When RbTi2Cl6 (C2/m) is calculated with r2SCAN + spin-orbit coupling, the orbital moments (spins along b, Ti) is -0.018 μB and the orbital moments (spins along [1 0 −0.51], Ti) is -0.022 μB.
When BaPdNp2S4 (Cmcm) is calculated with DFT (r2SCAN), the electrons per atom (filled shells, Ba 5p) is 6.0, the band centre from the valence band top (filled shells, Ba 5p) is -13.68 eV, the electrons per atom (filled shells, Pd 4d) is 9.3, the band centre from the valence band top (filled shells, Pd 4d) is -2.66 eV, the electrons per atom (filled shells, Np 6d) is 2.0 and the electrons per atom (filled shells, Np 5f) is 4.2.
We ran DFT (LDA) on Ge2As2O (Cmc21) and found that its calculated smallest direct gap is 0.758 eV.
When Ce4N2Te2Se (C2/m) is calculated with r2SCAN+rVV10, the states at the Fermi level is 0.82 per eV per atom.
We ran strained cells' levels (r2SCAN, without spin-orbit coupling) on chalcopyrite BeSiAs2 (I-42d) and found that its holes' deformation potential is 2.3 eV.
When the GaN–a-Si0.7Tb0.3O1.59N0.18 interface is calculated with r2SCAN with hybrid band edges (remark: a learned potential made the glass; 4f levels left out), the hole barrier is 1.04 eV.
When Al0.5Ga0.5Sb/Hg0.5Zn0.5Se0.3125Te0.6875 on GaSb(110) is calculated with HSE06 + spin-orbit coupling, the hole barrier from the first layer into the second is 0.278 eV, the calculated first layer's gap is 1.152 eV and the calculated second layer's gap is 0.587 eV.
When Ce4OS6 (P63mc) is calculated with DFT (r2SCAN), the states at the Fermi level is 1.32 per eV per atom.